Sr$_{2}$BiTaO$_{6}$ (space group Amm2), on the lattice of Ba2BiTaO6; HSE06@PBE; calculated direct band gap 2.606 eV
MoS2 on ZrS3; r2SCAN+rVV10; E$_{bind}$ 17.44 meV Å⁻²; vertical distance between the layers 3.342 Å; interface dipole 0.049 eV
Pt$_{5}$GaAs (space group P4/mmm), point defect Ga$_{As}^{0}$, 28-atom cell; DFT-PBEsol; density of states within about 0.4 eV of the Fermi energy 0.371 states/eV per atom
LaNiB$_{3}$O$_{7}$ (space group Cmme); r2SCAN+U; total magnetic moment per atom 0.00 μ_B/atom
P-4m2 Ga2AsP(100) [zincblende (110)] on F-43m AlAs(110); r2SCAN+rVV10 with dielectric-dependent hybrid r2SCAN band edges (remark: not checked against measurements); valence band offset E$_{v}$(film) − E$_{v}$(substrate) 0.46 eV; conduction band offset E$_{c}$(film) − E$_{c}$(substrate) 0.06 eV
MnFeSe$_{2}$ (space group P$\bar{4}$m2), at 300 K; r2SCAN+rVV10; third-order force as a percentage of the second-order force for classical thermal displacements 21; percentage contribution of four-phonon processes to the scattering of heat-carrying phonons 16; coherence contribution to lattice thermal conductivity in percent 1
antifluorite potassium chloroplatinate (space group Fm-3m), valence-band holes; r2SCAN with spin–orbit coupling; thermoelectric power (TEP) at room temperature with doping of 1e+18 per cubic centimetre 726 μV/K; thermoelectric power (TEP) at room temperature with doping of 1e+19 per cubic centimetre 528 μV/K; thermoelectric power (TEP) at room temperature with doping of 1e+20 per cubic centimetre 330 μV/K; thermoelectric power (TEP) at room temperature with doping of 1e+21 per cubic centimetre 138 μV/K
PrRh3B (space group Pm-3m); DFT-r2SCAN; 5d-projected local density of states at the Fermi level per eV per praseodymium atom 0.079; 4d-projected local density of states at the Fermi level per eV per rhodium atom 0.83; 2p-projected local density of states at the Fermi level per eV per boron atom 0.031
Pr$_{2}$Hf$_{2}$O$_{5}$S$_{2}$ (space group I4/mmm); DFT-PBEsol; calculated energy gap 0.00 eV
Ti$_{12}$PdIn$_{3}$ (space group P4/mmm); DFT-r2SCAN; average QTAIM charge of Ti 0.61 e; average QTAIM charge of Pd -2.35 e; average QTAIM charge of In -1.68 e
MoSe$_{7}$F$_{48}$ (space group R$\bar{3}$), (11$\bar{2}$3) surface; r2SCAN+rVV10; E$_{surf}$ 0.13 J/m^2
In0.125Ga0.875N/In0.125Al0.875N on GaN(0001); HSE06 with spin–orbit coupling; conduction band offset E$_{c}$(second layer) − E$_{c}$(first layer) 0.987 eV; calculated band gap E$_{g}$ of the first layer 2.746 eV; calculated band gap E$_{g}$ of the second layer 4.338 eV
Ni$_{2}$FeTaO$_{6}$ (space group R3); r2SCAN+U; avg. on-site spring constant k of Ni 194 N/m; avg. on-site spring constant k of Fe 238 N/m; avg. on-site spring constant k of Ta 471 N/m; avg. on-site spring constant k of O 216 N/m
Rb$_{3}$MnSc$_{3}$Te$_{8}$ (space group R$\bar{3}$m); r2SCAN+rVV10; transport spin polarisation 53 %
ZnMn3O7·3H2O (space group R-3); r2SCAN+U+rVV10 shifted to the HSE06 gap; energy at which direct absorption first reaches 1 per micrometre 3.74 eV; calculated absorption onset relative to the band gap 0.09 eV; energy at which direct absorption first reaches 10 per micrometre 4.26 eV; 589 nm absorption coefficient due to k-conserving transitions 0.00 per μm; ideal solar cell efficiency η (thickness L = 0.5 μm, direct absorption) 0.5 %
Nb4AuC2As (space group P-6m2); DFT-r2SCAN; Nb 4d orbital occupancy per atom 4.1; E$_{F}$-referenced center of mass of the occupied Nb 4d partial DOS -3.35 eV; Au 5d orbital occupancy per atom 9.5; E$_{F}$-referenced center of mass of the occupied Au 5d partial DOS -4.60 eV; C 2p orbital occupancy per atom 3.2; E$_{F}$-referenced center of mass of the occupied C 2p partial DOS -4.55 eV
Ta(110)/SiO$_{2}$(100) (P4$_{1}$2$_{1}$2); r2SCAN+rVV10; minimum interfacial distance 1.96 Å
LaAu$_{5}$Ga$_{2}$Sn (space group P4/mmm); DFT-r2SCAN; CIE 1976 lightness 79; redness (a*) 0.00; b* value 0.00; CIELAB chroma 0.00
La2CdO2 (space group I4/mmm); DFT-r2SCAN; crystal density 6.10 g/cm3; energy relative to competing phases 24 meV atom⁻¹; cohesive energy 5.49 eV/atom; electronic density of states at the Fermi level N(E$_{F}$) 0.55 per eV per atom
Al$_{2}$(CN$_{2}$)$_{3}$ (space group R$\bar{3}$c); the Bethe-Salpeter equation for an X-ray absorption spectrum (on r2SCAN's bands); BSE absorption cross-section at the first N K-edge peak 2.42 Mb
melt-quenched amorphous Pb$_{15.6}$W$_{13.6}$Te$_{4.8}$O$_{66}$; r2SCAN+rVV10 (remark: a learned potential made the glass; the cells have voids); volumetric mass density 7.14 g/cm3
MnGeO3 (space group R32); rigid-ion Morse (force field) (remark: not the ground state); G$_{VRH}$ 86.29 GPa; Hill-averaged Young's modulus 222.9 GPa; C11 288.2 GPa; C12 128.7 GPa; C13 102.1 GPa; C33 363.3 GPa
Cs$_{2}$TlMoF$_{6}$ (space group Fm$\bar{3}$m); r2SCAN+U; absolute value of the spin moment μ$_{S}$ at the Mo site (SOC included) 1.74 μ_B; total spin moment M$_{spin}$ with spin–orbit coupling (SOC) 3.00 μB per formula unit
Na$_{3}$Cd$_{2}$AsO$_{6}$ (space group C2/m), point defect Si$_{As}$; r2SCAN with HSE06 band edges (remark: further charges may be stable); unpaired-electron count n$_{unp}$ at a net charge of 0 1; unpaired-electron count n$_{unp}$ at a net charge of -1 0.00
Y$_{2}$ScIn (space group P4/mmm); DFT-r2SCAN; real part ε$_{1}$ of the complex permittivity for 633 nm light -7.2; optical dielectric constant (imaginary part, 633 nm) 16
Ga3Ge (space group Fm-3m); DFT-r2SCAN (remark: elastically unstable); crystal density 6.38 g/cm3
Cs$_{4}$AgAu$_{3}$ (space group Pmm2); DFT-r2SCAN; enthalpy of formation -0.27 eV/atom
YNiGa$_{4}$ (space group Cmcm), (100) surface, top layer YNiGa$_{4}$, then YNiGa$_{4}$; DFT-r2SCAN; isotropic part of the surface stress tensor (positive for tension) 2.5 N/m
CsMgUSe$_{3}$ (space group P2$_{1}$/m); r2SCAN+rVV10; energy above the ground-state hull 53 meV atom⁻¹; cohesive energy 4.32 eV/atom; crystal density 5.16 g/cm3; formation energy with SOC -1.512 eV/atom
TaW$_{2}$B (space group I4$_{1}$/amd); r2SCAN, harmonic; upper limit of the r2SCAN phonon spectrum 685 cm-1; r2SCAN minimum phonon frequency ω$_{min}$ over cell-doubling modes (< 0 if imaginary) 25 cm-1; upper bound of the lowest-frequency phonon gap divided by its lower bound (r²SCAN calculation, 1 without a gap) 2.18
HfNi$_{3}$Zn$_{9}$ (space group C2/m); DFT-r2SCAN; density of states at the Fermi level 0.35 per eV per atom
C14H14Cl2N4Zn (space group P21), Se on Cl's site, site 2a at 0.39 0.02 0.13, in equilibrium with the phases into which the crystal would decompose; r2SCAN+rVV10 with HSE06 band edges; charge-state +1 formation energy (E$_{F}$ at the VB maximum) 0.72 eV; charge-state 0 formation energy (E$_{F}$ at the VB maximum) 1.48 eV; charge-state -1 formation energy (E$_{F}$ at the VB maximum) 4.29 eV